First-principles data

## cubic Ca$_{3}$Ni$_{4}$Ga$_{4}$ [I$\bar{4}$3m]
r2SCAN results
unit cell volume: 393.4 Å³
number of formula units Z: 2

## orthorhombic NbCoP [Pnma]
PBEsol results
unit cell volume: 148.9 Å³
number of atoms in the cell: 12

## monoclinic Hf$_{2}$TeSe$_{5}$ [Pm]
rVV10 results
cell volume V: 201.9 Å³
number of formula units Z: 1

## monoclinic Os$_{8}$Ga$_{4}$Sn$_{3}$Ge$_{6}$ [C2/c]
r2SCAN results
volume of the unit cell (84 atoms): 1337 Å³

## CuInPd [P21/m]
MACE-MPA-0 (machine-learned potential) results
unit cell volume (Z = 2): 96.44 Å³
volume per atom: 16.07 Å³

## B19 TiPd [Pmma]
PET-MAD-S 1.6 (machine-learned potential) results
unit-cell volume: 61.75 Å³
number of formula units Z: 2
volume per atom: 15.44 Å³

## cubic TaNb$_{3}$C$_{4}$ [Pm$\bar{3}$m]
PBEsol results
cell volume (8 atoms): 87.96 Å³

## TaCoNi2Al2 [Amm2]
EAM (force field) results
unit cell volume: 165.9 Å³
number of atoms in the cell: 12
volume per atom: 13.82 Å³

## Al2SnSe [I-42d]
r2SCAN results
unit cell volume: 430.6 Å³
number of formula units Z: 4

## tetragonal CaCu$_{2}$Zn$_{2}$B [P4/mmm]
AM05 results
unit cell volume: 87.81 Å³
number of atoms in the cell: 6
volume per atom: 14.63 Å³

## rhombohedral Tl$_{2}$MnSnF$_{6}$ [R$\bar{3}$]
r2SCAN+U results
cell volume V (hexagonal axes): 522.3 Å³
number of formula units Z: 3

## orthorhombic Ir$_{3}$O$_{8}$ [Cmmm]
MACE-MPA-0 (machine-learned potential) results
cell volume V (Z = 2): 251.5 Å³

## orthorhombic ZrTiO$_{4}$ [Pmn2$_{1}$]
rigid-ion Morse (force field) results
unit-cell volume: 231.5 Å³
number of atoms in the cell: 12
volume per atom: 19.29 Å³

## orthorhombic ZnMnSe$_{2}$ [Pmc2$_{1}$]
r2SCAN+rVV10 results
conventional cell volume (8 atoms): 188.2 Å³

## monoclinic Mo$_{3}$S$_{3}$Se$_{2}$Te [Cm]
rVV10 results
conventional cell volume: 374.9 Å³
number of formula units Z: 2
volume per atom: 20.83 Å³

## tetragonal Pd$_{8}$In [I4/mmm]
LDA results
cell volume (18 atoms): 262.5 Å³